Simulation summary

monoclinic HfO2 [P21/c], Nb on Hf's site next to Sn on Hf's site by PBE0 => complex binding energy (isolated defects minus complex) for Nb_Hf[+1] + Sn_Hf[0] ⇌ (Nb_Hf–Sn_Hf)[+1] 0.11 eV, complex binding energy (isolated defects minus complex) for Nb_Hf[0] + Sn_Hf[0] ⇌ (Nb_Hf–Sn_Hf)[0] 0.08 eV, complex binding energy (isolated defects minus complex) for Nb_Hf[0] + Sn_Hf[-2] ⇌ (Nb_Hf–Sn_Hf)[-2] 0.18 eV, complex binding energy (isolated defects minus complex) for Nb_Hf[-1] + Sn_Hf[-2] ⇌ (Nb_Hf–Sn_Hf)[-3] -0.27 eV